r2SCAN+D3(BJ) gives monoclinic Pt<sub>3</sub>TeS<sub>5</sub> (#8) a unit cell volume (18 atoms) of 356.9 Å³. GGA-PBEsol predicts that cubic GeC<sub>7</sub> (#215) has a unit cell volume of 56.60 Å³ and a number of atoms in the cell of 8. GGA-PBE predicts that cubic PbPdLaLi (#216) has a conventional cell volume (Z = 4) of 353.1 Å³. MS0 predicts that monoclinic TlRbI<sub>2</sub>O<sub>6</sub> (#6) has a cell volume of 187.7 Å³ and a number of formula units Z of 1. r2SCAN+rVV10 gives SbAs3 (R3) a volume of the unit cell (hexagonal axes) of 308.5 Å³ and a number of atoms in the cell of 12. MACE-MPA-0 (machine-learned potential) predicts that orthorhombic Cu<sub>2</sub>NiCo<sub>3</sub> (#38) has a unit cell volume (12 atoms) of 135.3 Å³. r²SCAN gives monoclinic InCd<sub>2</sub>KTe<sub>3</sub>Se (#8) a conventional cell volume (Z = 2) of 567.8 Å³. GGA-PBEsol gives hexagonal AlPd<sub>3</sub>AgNi (#187) a cell volume V (6 atoms) of 85.47 Å³. SevenNet-0 (machine-learned potential) gives monoclinic MnCuBaTe<sub>3</sub> (#11) a unit-cell volume of 357.0 Å³, a number of formula units Z of 2 and a volume per atom of 29.75 Å³. r²SCAN predicts that orthorhombic potassium niobate (#38) has a volume of the conventional unit cell (10 atoms) of 130.0 Å³. DFT-LDA predicts that tetragonal SnMnAg<sub>2</sub>S<sub>4</sub> (#121) has a conventional cell volume of 348.2 Å³ and a number of formula units Z of 2. r²SCAN gives cubic AgS<sub>2</sub> (#205) a unit cell volume of 238.1 Å³ and a number of atoms in the cell of 12. MACE-MPA-0 (machine-learned potential) predicts that tetragonal Al<sub>2</sub>Sc<sub>2</sub>As<sub>3</sub>N (#139) has a cell volume V (16 atoms) of 288.4 Å³. PBE+D3(BJ) gives trigonal GaCuSeTe (#156) a unit cell volume of 192.8 Å³ and a number of atoms in the cell of 8. GGA-PBE gives CaCdSn6S8 (P-42m) a conventional cell volume of 530.3 Å³ and a number of atoms in the cell of 16. GAM predicts that Na2CN2 (C2/m) has a cell volume V of 135.9 Å³ and a number of formula units Z of 2. GGA-PBE gives SnSi7 (R3m) a cell volume (hexagonal axes, 24 atoms) of 531.4 Å³. HSE gives orthorhombic AlHg<sub>2</sub>RbTe<sub>4</sub> (#23) a conventional cell volume of 621.9 Å³ and a number of formula units Z of 2. B3LYP predicts that CrB-type NbB (Cmcm) has a unit cell volume of 92.56 Å³ and a number of formula units Z of 4. SevenNet-l3i5+D3(BJ) (machine-learned potential) predicts that trigonal GaScCu<sub>2</sub>O<sub>4</sub> (#164) has a volume of the unit cell (8 atoms) of 95.09 Å³. r2SCAN+U+rVV10 predicts that monoclinic SnNi<sub>2</sub>O<sub>5</sub> (#9) has a volume of the conventional unit cell (32 atoms) of 329.6 Å³. r²SCAN gives orthorhombic Pt<sub>5</sub>SrSi<sub>2</sub> (#71) a volume of the conventional unit cell of 272.8 Å³ and a number of formula units Z of 2. vdW-DF3-opt2 gives tetragonal Hg<sub>2</sub>GeTe<sub>4</sub> (#82) a cell volume (Z = 2) of 459.6 Å³ and a volume per atom of 32.83 Å³. r2SCAN+D4 gives defect chalcopyrite cadmium indium telluride a volume of the conventional unit cell of 499.2 Å³, a number of atoms in the cell of 14 and a volume per atom of 35.66 Å³.